Rh2AuSn (Fm-3m); r²SCAN; density of states at the Fermi level with spin-orbit coupling: 0.28 per eV per atom
Cr2RhIr5 (Amm2, orthorhombic); r²SCAN; density of states at the Fermi level with spin-orbit coupling: 0.80 per eV per atom; cohesion energy calculated with SO coupling: 5.72 eV/atom
SmOs4B4 (P42/n, tetragonal); r²SCAN; density of states at the Fermi level with spin-orbit coupling: 0.68 per eV per atom
YZrTe3 (C2/m, monoclinic); r2SCAN+rVV10; density of states at the Fermi level with spin-orbit coupling: 0.50 per eV per atom
SrIrGa (P-6m2, hexagonal); r²SCAN; density of states at the Fermi level with spin-orbit coupling: 0.40 per eV per atom
Pd12Ag5Au (C2/m); r²SCAN; density of states at the Fermi level with spin-orbit coupling: 0.99 per eV per atom
Pd5SnGe (P4/mmm, tetragonal); r²SCAN; density of states at the Fermi level with spin-orbit coupling: 0.16 per eV per atom
Y4AuC2S (P-6m2); r²SCAN; density of states at the Fermi level with spin-orbit coupling: 0.38 per eV per atom
Ca2AgAu (Pmc21, orthorhombic); r²SCAN; density of states at the Fermi level with spin-orbit coupling: 0.49 per eV per atom
Sr2Pd4Sb3 (Cmce, orthorhombic); r²SCAN; density of states at the Fermi level with spin-orbit coupling: 0.34 per eV per atom
ZrTa3V8 (P3m1); r²SCAN; density of states at the Fermi level with spin-orbit coupling: 1.15 per eV per atom; cohesion energy calculated with SO coupling: 5.50 eV/atom
Sr2CaPt7Al2 (R-3m, rhombohedral); r²SCAN; density of states at the Fermi level with spin-orbit coupling: 0.37 per eV per atom
Ta3NbSn (C2/c, monoclinic); r²SCAN; density of states at the Fermi level with spin-orbit coupling: 0.76 per eV per atom
NpRuSbH2 (Cmcm, orthorhombic); r²SCAN; density of states at the Fermi level with spin-orbit coupling: 0.36 per eV per atom
La2Ir4CuGe3 (P-4m2, tetragonal); r²SCAN; density of states at the Fermi level with spin-orbit coupling: 0.52 per eV per atom
Hf2PTe (P63/mmc, hexagonal); r²SCAN; density of states at the Fermi level with spin-orbit coupling: 0.34 per eV per atom
BaMgAu4Zn2 (R-3m, rhombohedral); r²SCAN; density of states at the Fermi level with spin-orbit coupling: 0.34 per eV per atom
Sr3ZnSn2 (Pnma); r²SCAN; density of states at the Fermi level with spin-orbit coupling: 0.37 per eV per atom
SnSiTe3 (P-31m, trigonal); r2SCAN+rVV10; density of states at the Fermi level with spin-orbit coupling: 0.40 per eV per atom
Y3Mg3Ir2Al (P-62m); r²SCAN; density of states at the Fermi level with spin-orbit coupling: 0.56 per eV per atom; cohesion energy calculated with SO coupling: 4.26 eV/atom
Pt2MnGa (P4/mmm, tetragonal); r²SCAN; density of states at the Fermi level with spin-orbit coupling: 0.20 per eV per atom
Ca3Pt2Ga3 (Cmcm, orthorhombic); r²SCAN; density of states at the Fermi level with spin-orbit coupling: 0.54 per eV per atom
Sc5TaC4 (C2/m, monoclinic); r²SCAN; density of states at the Fermi level with spin-orbit coupling: 0.31 per eV per atom; cohesion energy calculated with SO coupling: 6.48 eV/atom
LaPtGa2 (Cmcm, orthorhombic); r²SCAN; density of states at the Fermi level with spin-orbit coupling: 0.60 per eV per atom
EuIr2Si2 (I4/mmm, tetragonal); r²SCAN; density of states at the Fermi level with spin-orbit coupling: 0.59 per eV per atom
ZrTa3C4 (I4/mmm, tetragonal); r²SCAN; density of states at the Fermi level with spin-orbit coupling: 0.30 per eV per atom; cohesion energy calculated with SO coupling: 8.09 eV/atom
SrAu2Bi4 (Cmmm); r2SCAN+rVV10; density of states at the Fermi level with spin-orbit coupling: 0.37 per eV per atom
Ca2TaPt3Ge4 (P-4m2); r²SCAN; density of states at the Fermi level with spin-orbit coupling: 0.37 per eV per atom
Na3Mn4Te6 (C2/m, monoclinic); r2SCAN+rVV10; density of states at the Fermi level with spin-orbit coupling: 0.31 per eV per atom
Tl2AcSbTe4 (P2/m, monoclinic); r2SCAN+rVV10; density of states at the Fermi level with spin-orbit coupling: 0.003 per eV per atom
Ca2Au6Ge (Fm-3m, cubic); r²SCAN; density of states at the Fermi level with spin-orbit coupling: 0.37 per eV per atom
Cs2CaInSb2 (Ibam, orthorhombic); r2SCAN+rVV10; density of states at the Fermi level with spin-orbit coupling: 0.23 per eV per atom